## Rb2Ga2SiGe (P-6m2), +1% biaxial strain in the (0001) plane
PBEsol results
minimum optical phonon frequency ω_min at the Γ point (imaginary modes negative): 42.73 cm-1

## CdLa3O (Pm-3m)
vdW-DF2 results
minimum optical phonon frequency ω_min at the Γ point (imaginary modes negative): 74.45 cm-1

## Cs4SiGeS6 (Cm), at 2 GPa
PET-MAD-S 1.6+D3(BJ) (machine-learned potential) results
minimum optical phonon frequency ω_min at the Γ point (imaginary modes negative): 23.18 cm-1

## rhombohedral BeCuAs (R-3m)
PET-OMAD-S (machine-learned potential) results
minimum optical phonon frequency ω_min at the Γ point (imaginary modes negative): -31.06 cm-1

## orthorhombic Fe2InB2 (Cmmm), using the Fe2AlB2 cell parameters
HSE06 results
minimum optical phonon frequency ω_min at the Γ point (imaginary modes negative): 170.0 cm-1

## trigonal VMoSSe3 (P3m1)
rVV10 results
minimum optical phonon frequency ω_min at the Γ point (imaginary modes negative): 23.77 cm-1

## orthorhombic Li2HgSiSe2Te2 (Fmm2)
r2SCAN results
minimum optical phonon frequency ω_min at the Γ point (imaginary modes negative): 20.81 cm-1

## trigonal ordered GaP0.5As0.25Sb0.25 (P3m1)
HSE06 results
minimum optical phonon frequency ω_min at the Γ point (imaginary modes negative): 44.89 cm-1

## monoclinic Sr2AgAuO4 (C2/m), biaxial ε_∥ = +0.5%, (100) plane
r2SCAN results
minimum optical phonon frequency ω_min at the Γ point (imaginary modes negative): 58.82 cm-1

## rhombohedral La6IrO12 (R-3)
PBEsol results
minimum optical phonon frequency ω_min at the Γ point (imaginary modes negative): 84.45 cm-1

## cubic Cu3PS4 (P-43m)
PET-OMAD-S (machine-learned potential) results
minimum optical phonon frequency ω_min at the Γ point (imaginary modes negative): 79.32 cm-1

## orthorhombic MgRuGa (Pmmm), +2.4% (100) biaxial strain, out-of-plane dimension fixed
MACE-MPA-0 (machine-learned potential) results
minimum optical phonon frequency ω_min at the Γ point (imaginary modes negative): 130.4 cm-1

## rhombohedral GeTe
HISS+SOC results
minimum optical phonon frequency ω_min at the Γ point (imaginary modes negative): 121.8 cm-1

## orthorhombic Cu2CdHfS2Se2 (Fmm2)
PBEsol results
minimum optical phonon frequency ω_min at the Γ point (imaginary modes negative): 44.52 cm-1

## tetragonal ScZrN2 (P4/mmm), -0.5% axial strain in the [110] direction
HISS results
minimum optical phonon frequency ω_min at the Γ point (imaginary modes negative): 256.8 cm-1

## tetragonal ordered Rb0.5K0.5Au2P (I-4)
MACE-MPA-0 (machine-learned potential) results
minimum optical phonon frequency ω_min at the Γ point (imaginary modes negative): 16.81 cm-1

## γ-TaNO, biaxial ε_∥ = +1.2%, (100) plane
PBEsol results
minimum optical phonon frequency ω_min at the Γ point (imaginary modes negative): 64.06 cm-1
average ε_∞: 7.530
direction-averaged n(0): 2.744

## tetragonal MgAg2SiS4 (I-42m), external pressure of 2 GPa
r2SCAN+D3(BJ) results
minimum optical phonon frequency ω_min at the Γ point (imaginary modes negative): 44.41 cm-1
average ε_∞: 5.374
direction-averaged n(0): 2.318
birefringence Δn (n_e − n_o): 0.153

## 2H-Ag, applied [0001]–[11-20] shear of +4.5%
SCC-DFTB (tight binding) results
minimum optical phonon frequency ω_min at the Γ point (imaginary modes negative): 38.22 cm-1

## Ni4CuSn2Sb (I4/mmm)
PET-OMat-S (machine-learned potential) results
minimum optical phonon frequency ω_min at the Γ point (imaginary modes negative): -109.3 cm-1

## tetragonal CoPdP (P4/nmm)
N12 results
minimum optical phonon frequency ω_min at the Γ point (imaginary modes negative): 106.1 cm-1

## orthorhombic Cs2PtCl2Br2 (Pmm2)
r2SCAN results
minimum optical phonon frequency ω_min at the Γ point (imaginary modes negative): 51.12 cm-1
average ε_∞: 2.654
direction-averaged n(0): 1.629

## monoclinic La2ZnIn3 (Cm)
SevenNet-0 (machine-learned potential) results
minimum optical phonon frequency ω_min at the Γ point (imaginary modes negative): 39.11 cm-1

## CdSnO2 (I-42d)
r2SCAN results
minimum optical phonon frequency ω_min at the Γ point (imaginary modes negative): -221.7 cm-1

## Ca2SSe (R-3m), -1.5% biaxial strain in the (0001) plane
r2SCAN results
minimum optical phonon frequency ω_min at the Γ point (imaginary modes negative): 153.2 cm-1
average lattice thermal conductivity at room temperature: 11.78 W/m-K
lattice thermal conductivity perpendicular to the c axis at room temperature: 11.95 W/m-K
phonon thermal conductivity along the c-axis at room temperature: 11.45 W/m-K
orientation-averaged phonon thermal conductivity at room temperature for isotopically pure material: 12.62 W/m-K

## cubic AlTe (Fm-3m), -1.5% axial strain in the [001] direction
HSE06 results
minimum optical phonon frequency ω_min at the Γ point (imaginary modes negative): 117.9 cm-1

## orthorhombic ordered Ga0.25Al0.75As0.25Sb0.75 (Amm2), external pressure of 1 GPa
HSE06 results
minimum optical phonon frequency ω_min at the Γ point (imaginary modes negative): 50.87 cm-1

## Cs2Cd2BrCl5 (Cm), on the lattice of Cs2Pb2BrCl5
r2SCAN results
minimum optical phonon frequency ω_min at the Γ point (imaginary modes negative): -44.58 cm-1
average ε_∞: 2.896
direction-averaged n(0): 1.702

## monoclinic LaHgHfP3 (P21/m), using the LaHgHfAs3 cell parameters
MACE-MPA-0 (machine-learned potential) results
minimum optical phonon frequency ω_min at the Γ point (imaginary modes negative): 20.74 cm-1

## rhombohedral NaCeS2 (R-3m)
r2SCAN results
minimum optical phonon frequency ω_min at the Γ point (imaginary modes negative): 113.9 cm-1

## tetragonal FeCo2NiN (P4/mmm)
r2SCAN results
minimum optical phonon frequency ω_min at the Γ point (imaginary modes negative): 137.8 cm-1

## orthorhombic AcBr2I (Cmcm)
PBEsol results
minimum optical phonon frequency ω_min at the Γ point (imaginary modes negative): 41.00 cm-1
average ε_∞: 4.930
direction-averaged n(0): 2.220